formula	symmetry	theory	result
AlGaAu4	P4/mmm	r²SCAN	ΔE_hull 59 meV atom⁻¹; E_coh per atom 3.54 eV atom⁻¹; N(E_F) 0.26 per eV per atom; bare Sommerfeld coefficient 3.66 mJ/(mol K²); mass per unit volume 14.6 g/cm3; formation energy E_f calculated with spin–orbit coupling (SOC) -0.197 eV atom⁻¹
NpTl2NaCl8	P2/m	r2SCAN+rVV10	ΔE_hull 108 meV atom⁻¹; E_coh per atom 3.43 eV atom⁻¹; N(E_F) 0.18 per eV per atom; bare Sommerfeld coefficient 5.3 mJ/(mol K²); mass per unit volume 4.30 g/cm3; formation energy E_f calculated with spin–orbit coupling (SOC) -1.630 eV atom⁻¹
Cu2Pd3B	Cmmm	r²SCAN	ΔE_hull 100 meV atom⁻¹; E_coh per atom 4.49 eV atom⁻¹; N(E_F) 0.32 per eV per atom; bare Sommerfeld coefficient 4.62 mJ/(mol K²); mass per unit volume 9.94 g/cm3
Bi6In12Mg	R-3m	r2SCAN+rVV10	ΔE_hull 93 meV atom⁻¹; E_coh per atom 2.53 eV atom⁻¹; N(E_F) 0.53 per eV per atom; bare Sommerfeld coefficient 23.6 mJ/(mol K²); mass per unit volume 8.16 g/cm3; formation energy E_f calculated with spin–orbit coupling (SOC) 0.041 eV atom⁻¹
Y2CoIr4Si3	P-4m2	r²SCAN	ΔE_hull 26 meV atom⁻¹; E_coh per atom 6.55 eV atom⁻¹; N(E_F) 0.47 per eV per atom; bare Sommerfeld coefficient 11.0 mJ/(mol K²); mass per unit volume 10.95 g/cm3; formation energy E_f calculated with spin–orbit coupling (SOC) -0.995 eV atom⁻¹
Cu2RhO6Se	C2/c	r2SCAN+U	ΔE_hull 151 meV atom⁻¹; N(E_F) 0.41 per eV per atom; bare Sommerfeld coefficient 9.6 mJ/(mol K²); mass per unit volume 6.05 g/cm3
La6O5N	C2/m	r²SCAN	ΔE_hull 1 meV atom⁻¹; E_coh per atom 6.39 eV atom⁻¹; N(E_F) 0.42 per eV per atom; bare Sommerfeld coefficient 11.8 mJ/(mol K²); mass per unit volume 7.42 g/cm3
VTi2	P21/m	r²SCAN	ΔE_hull 55 meV atom⁻¹; E_coh per atom 4.63 eV atom⁻¹; N(E_F) 1.13 per eV per atom; bare Sommerfeld coefficient 7.98 mJ/(mol K²); mass per unit volume 4.95 g/cm3
RhEuRa2O6	Fm-3m	r²SCAN	ΔE_hull 0.0 meV atom⁻¹; E_coh per atom 5.07 eV atom⁻¹; N(E_F) 0.29 per eV per atom; bare Sommerfeld coefficient 6.8 mJ/(mol K²); mass per unit volume 8.70 g/cm3; formation energy E_f calculated with spin–orbit coupling (SOC) -2.325 eV atom⁻¹
Pt3Ga4	C2/m	r²SCAN	ΔE_hull 97 meV atom⁻¹; E_coh per atom 4.63 eV atom⁻¹; N(E_F) 0.35 per eV per atom; bare Sommerfeld coefficient 5.74 mJ/(mol K²); mass per unit volume 11.4 g/cm3; formation energy E_f calculated with spin–orbit coupling (SOC) -0.551 eV atom⁻¹
Ba5SnCl5	C2/m	r2SCAN+rVV10	ΔE_hull 123 meV atom⁻¹; E_coh per atom 4.08 eV atom⁻¹; N(E_F) 0.29 per eV per atom; bare Sommerfeld coefficient 7.6 mJ/(mol K²); mass per unit volume 3.95 g/cm3; formation energy E_f calculated with spin–orbit coupling (SOC) -2.158 eV atom⁻¹
La8Sn3Sb3	C2	r2SCAN+rVV10	ΔE_hull 1 meV atom⁻¹; E_coh per atom 4.90 eV atom⁻¹; N(E_F) 0.96 per eV per atom; bare Sommerfeld coefficient 31.6 mJ/(mol K²); mass per unit volume 6.59 g/cm3; formation energy E_f calculated with spin–orbit coupling (SOC) -1.143 eV atom⁻¹
Sc2Mg2Ag2AuIn	P-4m2	r²SCAN	ΔE_hull 23 meV atom⁻¹; E_coh per atom 3.33 eV atom⁻¹; N(E_F) 0.47 per eV per atom; bare Sommerfeld coefficient 8.80 mJ/(mol K²); mass per unit volume 7.12 g/cm3; formation energy E_f calculated with spin–orbit coupling (SOC) -0.457 eV atom⁻¹
Pt4Y2La	Immm	r²SCAN	ΔE_hull 9 meV atom⁻¹; E_coh per atom 6.25 eV atom⁻¹; N(E_F) 0.55 per eV per atom; bare Sommerfeld coefficient 9.10 mJ/(mol K²); mass per unit volume 11.56 g/cm3; formation energy E_f calculated with spin–orbit coupling (SOC) -1.223 eV atom⁻¹
Ga4AuAg4	I4/mmm	r²SCAN	ΔE_hull 106 meV atom⁻¹; E_coh per atom 2.90 eV atom⁻¹; N(E_F) 0.31 per eV per atom; bare Sommerfeld coefficient 6.57 mJ/(mol K²); mass per unit volume 9.82 g/cm3; formation energy E_f calculated with spin–orbit coupling (SOC) 0.023 eV atom⁻¹
Ni3MnY2Ge4	P-4m2	r²SCAN	ΔE_hull 1 meV atom⁻¹; E_coh per atom 4.78 eV atom⁻¹; N(E_F) 0.36 per eV per atom; bare Sommerfeld coefficient 8.5 mJ/(mol K²); mass per unit volume 7.14 g/cm3
Ag2CuPd	Pmma	r²SCAN	ΔE_hull 58 meV atom⁻¹; E_coh per atom 3.46 eV atom⁻¹; N(E_F) 0.26 per eV per atom; bare Sommerfeld coefficient 2.40 mJ/(mol K²); mass per unit volume 10.49 g/cm3
Zn2IrCa2	Immm	r²SCAN	ΔE_hull 34 meV atom⁻¹; E_coh per atom 3.25 eV atom⁻¹; N(E_F) 0.43 per eV per atom; bare Sommerfeld coefficient 5.05 mJ/(mol K²); mass per unit volume 6.32 g/cm3; formation energy E_f calculated with spin–orbit coupling (SOC) -0.392 eV atom⁻¹
MgSc3N	P21/m	r²SCAN	ΔE_hull 73 meV atom⁻¹; E_coh per atom 4.54 eV atom⁻¹; N(E_F) 0.59 per eV per atom; bare Sommerfeld coefficient 6.90 mJ/(mol K²); mass per unit volume 3.00 g/cm3
Pt4YLaGe4	P4mm	r²SCAN	ΔE_hull 16 meV atom⁻¹; E_coh per atom 5.61 eV atom⁻¹; N(E_F) 0.50 per eV per atom; bare Sommerfeld coefficient 11.9 mJ/(mol K²); mass per unit volume 11.37 g/cm3; formation energy E_f calculated with spin–orbit coupling (SOC) -0.965 eV atom⁻¹
RuScSi2	Pnma	r²SCAN	ΔE_hull 62 meV atom⁻¹; E_coh per atom 5.70 eV atom⁻¹; N(E_F) 0.51 per eV per atom; bare Sommerfeld coefficient 4.84 mJ/(mol K²); mass per unit volume 5.44 g/cm3
La3CSe2	Fddd	r2SCAN+rVV10	ΔE_hull 5 meV atom⁻¹; E_coh per atom 5.92 eV atom⁻¹; N(E_F) 0.32 per eV per atom; bare Sommerfeld coefficient 4.50 mJ/(mol K²); mass per unit volume 6.31 g/cm3
CsPbFe2Cl8	P-1	r2SCAN+U+rVV10	ΔE_hull 102 meV atom⁻¹; N(E_F) 0.63 per eV per atom; bare Sommerfeld coefficient 17.8 mJ/(mol K²); mass per unit volume 3.29 g/cm3; formation energy E_f calculated with spin–orbit coupling (SOC) -1.300 eV atom⁻¹
Mn5B6	Cmmm	r²SCAN	ΔE_hull 17 meV atom⁻¹; E_coh per atom 5.26 eV atom⁻¹; N(E_F) 0.29 per eV per atom; bare Sommerfeld coefficient 7.6 mJ/(mol K²); mass per unit volume 6.24 g/cm3
Ir8Pd	I4/mmm	r²SCAN	ΔE_hull 51 meV atom⁻¹; E_coh per atom 6.74 eV atom⁻¹; N(E_F) 1.03 per eV per atom; bare Sommerfeld coefficient 21.78 mJ/(mol K²); mass per unit volume 21.26 g/cm3; formation energy E_f calculated with spin–orbit coupling (SOC) 0.045 eV atom⁻¹
Sn3FeSc3	C2/m	r²SCAN	ΔE_hull 109 meV atom⁻¹; E_coh per atom 4.28 eV atom⁻¹; N(E_F) 0.54 per eV per atom; bare Sommerfeld coefficient 8.89 mJ/(mol K²); mass per unit volume 5.89 g/cm3; formation energy E_f calculated with spin–orbit coupling (SOC) -0.488 eV atom⁻¹
Ca2Pd3InGe4	P-4m2	r²SCAN	ΔE_hull 56 meV atom⁻¹; E_coh per atom 4.05 eV atom⁻¹; N(E_F) 0.43 per eV per atom; bare Sommerfeld coefficient 10.2 mJ/(mol K²); mass per unit volume 6.79 g/cm3
Ni2AsS2	P63/mmc	r2SCAN+rVV10	ΔE_hull 108 meV atom⁻¹; E_coh per atom 4.15 eV atom⁻¹; N(E_F) 0.35 per eV per atom; bare Sommerfeld coefficient 4.05 mJ/(mol K²); mass per unit volume 5.63 g/cm3
Zr5TiAu2	P-4m2	r²SCAN	ΔE_hull 19 meV atom⁻¹; E_coh per atom 5.36 eV atom⁻¹; N(E_F) 0.86 per eV per atom; bare Sommerfeld coefficient 16.16 mJ/(mol K²); mass per unit volume 9.21 g/cm3; formation energy E_f calculated with spin–orbit coupling (SOC) -0.389 eV atom⁻¹
Pt2Y	Fd-3m	r²SCAN	ΔE_hull 45 meV atom⁻¹; E_coh per atom 6.33 eV atom⁻¹; N(E_F) 0.45 per eV per atom; bare Sommerfeld coefficient 3.21 mJ/(mol K²); mass per unit volume 14.23 g/cm3; formation energy E_f calculated with spin–orbit coupling (SOC) -1.157 eV atom⁻¹
Zn6ScCa5	Cmmm	r²SCAN	ΔE_hull 36 meV atom⁻¹; E_coh per atom 2.18 eV atom⁻¹; N(E_F) 0.59 per eV per atom; bare Sommerfeld coefficient 16.8 mJ/(mol K²); mass per unit volume 3.80 g/cm3
Rh3MnLa2Ge4	P-4m2	r²SCAN	ΔE_hull 49 meV atom⁻¹; E_coh per atom 5.13 eV atom⁻¹; N(E_F) 0.60 per eV per atom; bare Sommerfeld coefficient 14.1 mJ/(mol K²); mass per unit volume 8.17 g/cm3